{"compound": "aluminum thiophosphate", "space_group": "P2_1/c", "method": "r²SCAN", "Eg (r2SCAN, no SOC) [eV]": 2.72}
{"compound": "strontium bismuth niobate", "space_group": "Cmc2_1", "method": "r²SCAN", "remark": "signs depend on the cell's orientation", "ionic part of the EO coefficient r33 [pm/V]": 20.2, "ionic part of the EO coefficient r23 [pm/V]": 15.2, "ionic part of the EO coefficient r42 [pm/V]": 14.8, "ionic part of the EO coefficient r51 [pm/V]": 12.7, "ionic part of the EO coefficient r13 [pm/V]": 4.95}
{"compound": "Zr2Ti3Cu2", "space_group": "R3m", "method": "r²SCAN", "magnetization M [μB per atom]": 0.0}
{"compound": "CrRuFeGe", "space_group": "R3m", "system": "Si_Ge, 1/8 substitution", "method": "PBEsol", "lattice constant a [Å]": 4.096, "lattice parameter c [Å]": 9.999, "⟨d⟩ from the doped site to its 8 NNs [Å]": 2.476, "relative change in volume per atom [%]": -0.572}
{"compound": "CoTa2S6", "space_group": "C2/m", "method": "r²SCAN+rVV10", "shear modulus [GPa]": 26.9, "elastic modulus (E) [GPa]": 67.8, "negative ratio of transverse to axial strain": 0.26, "volumetric mass density [g cm⁻³]": 5.93, "bulk modulus B [GPa]": 32.6, "universal anisotropy": 5.7}
{"compound": "platinum (001)/La-ended lanthanum oxyorthosilicate (010) (X1 oxyorthosilicate type)", "method": "r²SCAN+rVV10", "film–substrate separation [Å]": 2.13}
{"compound": "GaAl2N2P", "space_group": "P3m1", "system": "-2.25% strain along the [11-20] axis, no transverse cell relaxation", "method": "PBEsol", "remark": "doubtful", "orientationally averaged unscreened plasma frequency [eV]": 2.611}
{"compound": "germanium carbide", "space_group": "P-6m2", "method": "PBEsol", "V/N [Å^3/atom]": 12}
{"compound": "diyttrium carbide electride", "space_group": "R-3m", "method": "r²SCAN+rVV10", "interlayer slip barrier per unit area [meV Å⁻²]": 8.90, "barrier height for layer gliding (at the higher-barrier gap where there are two) [meV Å⁻²]": 8.90}
{"compound": "MgLa2CoO6", "space_group": "R-3", "system": "+1.6% uniaxial strain along [0001]", "method": "optB86b-vdW", "magnetization M [μB per atom]": 0.1}
{"compound": "V5MoSb2", "space_group": "P-4m2", "method": "r²SCAN", "calculated fundamental gap including spin–orbit effects [eV]": 0.00}
{"compound": "Co6NiTa2V2", "space_group": "P3m1", "method": "LDA", "N(E) within ~0.4 eV of EF [states/eV per atom]": 0.950}